{"compound": "Cu6MnCm4S10", "space_group": "P-1", "method": "r2SCAN", "electric field gradient Vzz at Mn [×10²¹ V/m²]": -2.53, "electric field gradient asymmetry η at the manganese nucleus": 0.80, "absolute value of the nuclear quadrupole coupling constant of manganese [MHz]": 20.2, "highest-frequency Mn NQR line [MHz]": 5.52}
{"compound": "MgCr7(SO4)12", "space_group": "P1", "method": "r²SCAN+U", "μ_0M_s [T]": 0.28, "spin polarization ratio at the Fermi level [%]": 100}
{"compound": "gamma-gallium selenide", "space_group": "R3m", "system": "sulfur dopant on a selenium site, lattice site 3a (0 0 0.29), growth environment most favourable for its incorporation", "method": "r²SCAN+rVV10 with HSE06 band edges", "formation energy (EF = Eg/2) [eV]": 0.06}
{"compound": "gamma-tin nitride", "system": "n-type carriers", "method": "r²SCAN + spin-orbit coupling", "remark": "The undoped crystal's own electrons and holes change the coefficient by 10 μV/K or more up to 10¹⁸ per cm³ at 900 K, and the second set's often at heavier doping and lower temperature too. Those values hang on the gap, and on giving electrons and holes the same relaxation time. r2SCAN usually makes a gap too narrow. HSE06 gives these bands a gap of 1.64 eV", "thermoelectric power at 600 K and a carrier density of 1e+18 cm⁻³ [μV K⁻¹]": -314, "thermoelectric power at 600 K and a carrier density of 1e+19 cm⁻³ [μV K⁻¹]": -139, "thermoelectric power at 600 K and a carrier density of 1e+20 cm⁻³ [μV K⁻¹]": -42}
{"compound": "strontium calcium selenide Sr5CaSe6", "space_group": "C2/m", "method": "r²SCAN+rVV10", "bandgap pressure coefficient αP [meV/GPa]": -45.1, "theoretical band gap volume deformation potential [eV]": 2.15, "theoretical hydrostatic deformation potential of the lowest direct gap (dE/d ln V) [eV]": 1.43, "bulk modulus (K) [GPa]": 47.7}
{"compound": "SbS", "space_group": "P-3m1", "method": "rev-vdW-DF2", "formation energy [eV atom⁻¹]": -0.28}
{"compound": "strontium silver telluride Sr2AgTe3", "space_group": "Cmcm", "method": "r²SCAN+rVV10", "ρλ along the worst axis [×10⁻¹⁶ Ω m²]": 69.3}
{"compound": "K4Al3Si3O12Cl sodalite", "system": "temperature: 300 K", "method": "r2SCAN", "third-order force as a percentage of the second-order force for classical thermal displacements": 14, "percent of heat-carrying phonon scattering due to four-phonon processes": 9, "percentage contribution of tunneling to thermal conductivity": 23}
{"compound": "Ge4SiS6", "space_group": "Cc", "method": "r²SCAN + spin-orbit coupling", "spin splitting ΔEVB [meV]": 23, "spin-orbit-induced spin splitting in the conduction band [meV]": 4}
{"compound": "Co-Rh-Al compound CoRhAl2", "space_group": "P4/mmm", "method": "r2SCAN", "Fermi-level density of states [per eV per atom]": 0.22}
{"compound": "Y3Mg3RhCuGa", "space_group": "P-6", "method": "r2SCAN", "partial DOS of Y 4d states at EF per eV and Y atom": 1.22, "partial DOS of Rh 4d states at EF per eV and Rh atom": 0.28, "partial DOS of Cu 3d states at EF per eV and Cu atom": 0.080, "partial DOS of Ga 4s states at EF per eV and Ga atom": 0.026, "partial DOS of Ga 4p states at EF per eV and Ga atom": 0.57}
{"compound": "C14H18Cl2N2", "space_group": "C2", "method": "r²SCAN+rVV10", "theoretical smallest direct band-gap energy Eg,dir [eV]": 4.26}